Crystal, Symmetry, System, Theory, Remark, Result
cubic Cu7Ga, "Fm-3m, No. 225", -, r²SCAN, -, unscreened free-electron (Drude) plasma energy 7.77 eV; position of the lowest plasmon resonance 11.06 eV; plasmonic figure of merit −ε′/ε″ at 633 nm 1.7; fraction of incident sunlight absorbed by an opaque specimen 21 %; visible light transmission (VLT) through a 10 nm film 40 %; average interband ε₂ between 800 and 2500 nm 30
SiC, -, "B migration by the vacancy mechanism, 4H, on Si's site, paired with a vacancy of Si, charge -2, unpaired electrons: 3", HSE06, this method missed its lab check, Em in the (0 0 1) plane 3.39 eV
RbUO3Cl, P21/m, -, r²SCAN, -, conduction-band Fröhlich electron–phonon coupling constant 29.1; hole Fröhlich coupling constant 9.92; average energy of the polar longitudinal-optic modes 37 meV
ScMgPd, P-62m, -, r²SCAN, -, interband part of Im ε(ω) at a photon energy of 3 eV 7.7; interband part of Im ε(ω) at a photon energy of 5 eV 5.7
orthorhombic PHS2, "Pna2_1, No. 33", -, HSE06, -, computed bandgap energy 3.48 eV
BaAgP3O9, P212121, -, r²SCAN, -, elastic constant C11 46.5 GPa; elastic constant C12 34.0 GPa; elastic constant C13 30.7 GPa; elastic constant C22 66.3 GPa; elastic constant C23 26.4 GPa; elastic constant C33 75.8 GPa
Ag2CdGeTe2Se2, C2, "F on Te's site, in the growth that favours it most", r2SCAN+rVV10 with HSE06 band edges, -, formation energy E_f of the defect with charge +1 for a Fermi level at the top of the valence band 0.90 eV; formation energy E_f of the defect with charge -1 for a Fermi level at the top of the valence band 2.18 eV
hexagonal SrPdIn, "P-62m, No. 189", -, r²SCAN, -, nearest-neighbour Pd–In distance 2.87 angstrom; nearest-neighbour Sr–Pd distance 3.18 angstrom
orthorhombic LaAsS, "Pnma, No. 62", -, HSE06 + spin-orbit coupling, -, intrinsic S at room temperature -23 μV/K; intrinsic S at 600 K -27 μV/K; intrinsic S at 900 K -29 μV/K
orthorhombic Tl2SCl6, "Immm, No. 71", -, HISS, doubtful, CBM effective mass 0.55 m_0
trigonal Fe3Al2Si, "P-3m1, No. 164", -, GGA-PBEsol, -, cell length a 3.955 angstrom; c-axis lattice parameter 4.858 angstrom; crystal density 6.297 g/cm^3; average nearest-neighbor distance ⟨dNN⟩ 2.407 angstrom
monoclinic RhBi2, -, conduction electrons, HSE06 + spin-orbit coupling, -, "S (600 K, doping 1e+18 cm⁻³) 14 μV/K; S (600 K, doping 1e+19 cm⁻³) 10 μV/K; S (600 K, doping 1e+20 cm⁻³) -33 μV/K; S (600 K, doping 1e+21 cm⁻³) -77 μV/K"